Calculated properties

crystal	symmetry	method	result
ordered RbI₀.₆Br₀.₄	C2/m	r2SCAN shifted to the HSE06 gap + SOC	static refractive index n(0) 1.67; electronic dielectric constant 2.78; refractive index at 589 nm 1.70; birefringence in the long-wavelength limit 0.002; Δn(589 nm) 0.003; νd 29
Ca2 H6 Mn1	Fm-3m	r2SCAN shifted to the HSE06 gap	static refractive index n(0) 2.01; electronic dielectric constant 4.02; refractive index at 589 nm 2.06; E_onset (direct absorption, α = 1/μm) 3.33 eV; theoretical absorption onset relative to the band gap 1.19 eV; E_onset (direct absorption, α = 10/μm) 4.38 eV